{"compound": "triclinic CuWO₄", "method": "r²SCAN", "remark": "not the ground state; doubtful: two programs disagree under PBEsol", "magnetic moment per formula unit [μB]": 1.00}
{"compound": "Y₂NiTiO₆", "space_group": "No. 14", "method": "r²SCAN", "remark": "other calculations of this phase find no net moment", "magnetic moment per formula unit [μB]": 2.0}
{"compound": "LiFeSnPbO₆", "space_group": "No. 146", "method": "GGA-PBEsol", "remark": "another spin order may be lower", "magnetic moment per formula unit [μB]": 1.50}
{"compound": "Tl₂YUSe₄", "space_group": "No. 10", "method": "r2SCAN+rVV10", "magnetic moment per formula unit [μB]": 0.00}